DFT results

Task: estimate the r2SCAN+rVV10 result for Ba2CaSnTe4 (space group P2/m).
Answer: mean electron mass 0.42 m_e

Task: estimate the r2SCAN+rVV10 result for KSbOSe (space group Cc).
Answer: mean electron mass 0.61 m_e

Task: estimate the mBJ result for MgZnSn2As4 (space group Aem2).
Answer: mean electron mass 0.08 m_e

Q: What does r2SCAN+rVV10 give for CsHgAl2I8 (space group P-3)?
A: The mean electron mass is 3.30 m_e.

Q: What does r2SCAN+rVV10 give for zinc telluride (ZnTe) (space group Pmmn)?
A: The mean electron mass is 0.32 m_e.
In the lab, ZnTe (cubic, F-43m) shows an electron mass of 0.122 m_e.

Task: estimate the DFT (r2SCAN) result for Mg2VN3 (space group Cmc21).
Answer: mean electron mass 1.50 m_e

Task: estimate the DFT (r2SCAN) result for EuSbO4 (space group P21/c).
Answer: mean electron mass 14.00 m_e

Task: estimate the r2SCAN+rVV10 result for CsRbAuBr (space group R3m).
Answer: mean electron mass 0.43 m_e

Task: estimate the DFT (r2SCAN) result for Mg2Si2PSb2As (space group C2).
Answer: mean electron mass 0.23 m_e

Q: What does DFT (r2SCAN) give for silver tungstate (Ag2WO4) (space group Pnnm)?
A: The mean electron mass is 0.88 m_e.

Q: What does DFT (PBEsol) give for La2OSeF2 (space group R-3m) (at a pressure of 8 GPa)?
A: The mean electron mass is 1.33 m_e.

Q: What does r2SCAN+rVV10 give for Tl2PdBr2Cl2 (space group Cmmm)?
A: The mean electron mass is 0.75 m_e.

Q: What does DFT (r2SCAN) give for MgSn3O4 (space group Pmm2)?
A: The mean electron mass is 0.41 m_e.

Task: estimate the r2SCAN+rVV10 result for C7H15F6N2O2P (space group P21).
Answer: mean electron mass 8.40 m_e

Q: What does DFT (PBEsol) give for CdHgZn2S4 (space group I-42m)?
A: The mean electron mass is 0.11 m_e.

Task: estimate the r2SCAN+rVV10 result for Cd3In2Cl8 (space group C2/m).
Answer: mean electron mass 0.49 m_e

Task: estimate the r2SCAN+rVV10 result for KAuUTe3 (space group Cmcm).
Answer: mean electron mass 2.30 m_e

Task: estimate the optB88-vdW result for MgCdZn2Te4 (space group Amm2).
Answer: mean electron mass 0.07 m_e

Q: What does r2SCAN+rVV10 give for S4Br2O15 (space group P1)?
A: The mean electron mass is 1.50 m_e.

Q: What does DFT (r2SCAN) give for Ac3NpO6Cl3 (space group P63/m)?
A: The mean electron mass is 4.50 m_e.

Task: estimate the r2SCAN+rVV10 result for Sr3PbTe4 (space group Pmmm).
Answer: mean electron mass 0.19 m_e

Task: estimate the WC result for Tl2CdSiS4 (space group I-42m).
Answer: mean electron mass 0.37 m_e

Q: What does LAK give for gallium dibromide (GaBr2) (space group C2/m) (at a pressure of 1.5 GPa)?
A: The mean electron mass is 0.38 m_e.

Task: estimate the vdW-DF3-opt2 result for AgZn2AlSe4 (space group I-42m).
Answer: mean electron mass 0.11 m_e